First-principles data

[r²SCAN] Tb₃Co₂Ge₃ (Cmcm): unit cell volume = 613.8 Å³, number of atoms in the cell = 32, volume per atom = 19.18 Å³
[rev-vdW-DF2] HCl (I4mm): unit cell volume (Z = 2) = 77.27 Å³
[r2SCAN+rVV10] NiAs-type ScTe: unit cell volume (Z = 2) = 101.2 Å³, volume per atom = 25.31 Å³
[revTPSS] BeSiAs₂ (Amm2): unit cell volume = 608.1 Å³, number of formula units Z = 8